Compound & Space group & Theory & Energy above the convex hull [meV/atom] & Cohesive energy [eV/atom] & Density of states at the Fermi level [per eV per atom] & Bare Sommerfeld coefficient [mJ/(mol K²)] & Crystallographic density D$_x$ [g/cm^3] \\
\hline
LaCH & C2/m & r2SCAN meta-GGA & 0.0 & 5.18 & 0.30 & 2.13 & 5.16 \\